Simulation summary

We ran HSE06 with PBEsol spin-orbit shift on a crystal of WS2 with niobium doping of 10^20.7 per cm³, thermally annealed at 425 °C following 925 °C growth at anion share 0.8 under hydrogen at 10^−3.5 bar (remark: hydrogen from H2 or its compound with the anion, whichever gives it the lower chemical potential) and found that its thermal ionisation energy of the acceptor is 0.177 eV.

When EuTiBO5 (C2/c) is calculated with PBEsol with Hubbard-I f levels, the calculated Eg in the Hubbard-I limit (zero or 4f-level-limited) is 3.1 eV.